First-principles data

Calculations on Ca2CoO4 (P21/c) with r²SCAN+U yield a formation energy of -2.29 eV/atom.